Simulation summary

Q: What does r2SCAN give for zinc beryllium oxide (Zn₂BeO₃) (#44)?
A: The total magnetic moment is 0.00 μB per formula unit.

Q: What does r2SCAN give for dicalcium diarsenate (Ca₂As₂O₇) (#4)?
A: The total magnetic moment is 0.00 μB per formula unit.

Q: What does r2SCAN give for Ti₅CuBi₃ intermetallic (#193)?
A: The total magnetic moment is 0.00 μB per formula unit.

Q: What does PBEsol give for brunogeierite (iron(II) orthogermanate) (remark: in its own antiferromagnetic order)?
A: The total magnetic moment is 0.00 μB per formula unit.

Task: estimate the r2SCAN+U result for hafnium zirconium titanium oxide (Hf₂Zr₅Ti₂O₉) (#157).
Answer: total magnetic moment 0.00 μB per formula unit

Q: What does r2SCAN give for MnPd₄Au₄ intermetallic (#139)?
A: The total magnetic moment is 4.80 μB per formula unit.

Task: estimate the r2SCAN result for Ag₂Tl₂SiSe₄ (#72).
Answer: total magnetic moment 0.00 μB per formula unit

Task: estimate the PBEsol result for CoCu₅ intermetallic (#123) (remark: another spin order may be lower).
Answer: total magnetic moment 1.65 μB per formula unit

Task: estimate the r2SCAN+rVV10 result for Al₂Cs₂SiAs₄ (#72).
Answer: total magnetic moment 0.00 μB per formula unit

Q: What does r2SCAN+D4 give for P₂BrCl₇ (#4)?
A: The total magnetic moment is 0.00 μB per formula unit.

Task: estimate the r2SCAN result for Pb₂Cs₂Si₄O₁₁ (#12).
Answer: total magnetic moment 0.00 μB per formula unit

Q: What does r2SCAN give for manganese zinc selenide (MnZn₃Se₄) (#215) (remark: other calculations of this phase find no net moment)?
A: The total magnetic moment is 5.00 μB per formula unit.

Task: estimate the r2SCAN+rVV10 result for TaO₅N (#14).
Answer: total magnetic moment 0.00 μB per formula unit

Q: What does r2SCAN give for FeIrAl₂ intermetallic (#225)?
A: The total magnetic moment is 0.00 μB per formula unit.

Q: What does PBEsol give for iron tin germanide (Fe₁₃SnGe₂) (#123) (remark: another spin order may be lower)?
A: The total magnetic moment is 26.48 μB per formula unit.

Task: estimate the r2SCAN result for CuAu2AsO4 (P1).
Answer: total magnetic moment 0.00 μB per formula unit

Q: What does MGGAC give for strontium vanadium sulfide (Sr₂VS₄) (#139) (remark: another spin order may be lower)?
A: The total magnetic moment is 1.00 μB per formula unit.

Task: estimate the rev-vdW-DF2 result for Li2TiS3 (C2/m).
Answer: total magnetic moment 0.00 μB per formula unit

Q: What does MS0 give for UCo2In (Fm-3m) (remark: doubtful; another spin order may be lower)?
A: The total magnetic moment is 1.07 μB per formula unit.

Task: estimate the PBE result for cerium scandium sulfide (CeScS₂) (#166).
Answer: total magnetic moment 0.00 μB per formula unit

Q: What does MS2 give for chromium silver telluride (CrAg₃Te₄) (#215) (remark: another spin order may be lower)?
A: The total magnetic moment is 1.24 μB per formula unit.

Task: estimate the r2SCAN result for lithium manganese tin sulfide (LiMnSnS₄) (#74).
Answer: total magnetic moment 0.00 μB per formula unit

Q: What does r2SCAN give for Ti₂Cu₂Al intermetallic (#136)?
A: The total magnetic moment is 0.91 μB per formula unit.

Q: What does HSEsol give for lead magnesium telluride (Pb₁₅MgTe₁₆) (#229)?
A: The total magnetic moment is 0.00 μB per formula unit.

Task: estimate the r2SCAN+rVV10 result for CrSb₃Se₄S₄ (#12) (remark: another spin order may be lower).
Answer: total magnetic moment 2.13 μB per formula unit

Q: What does BEEF-vdW give for iron nickel selenide (FeNiSe₄) (#14) (remark: other calculations of this phase find no net moment)?
A: The total magnetic moment is 0.52 μB per formula unit.

Task: estimate the HSE06 result for strontium metaniobate (SrNb₂O₆) (#25).
Answer: total magnetic moment 0.00 μB per formula unit

Task: estimate the r2SCAN result for yttrium nickel ruthenium boride (YNiRu₂B) (#123).
Answer: total magnetic moment 0.48 μB per formula unit

Task: estimate the r2SCAN+rVV10 result for Si₂TeS (#11).
Answer: total magnetic moment 0.00 μB per formula unit

Task: estimate the HSE06 result for cesium manganese iron oxide (CsMnFeO₆) (#149) (remark: another spin order may be lower).
Answer: total magnetic moment 4.00 μB per formula unit

Task: estimate the r2SCAN result for lanthanum nickel phosphide (LaNi₃P₂) (#12).
Answer: total magnetic moment 0.23 μB per formula unit

Task: estimate the r2SCAN result for Sn8Ge (P1).
Answer: total magnetic moment 0.00 μB per formula unit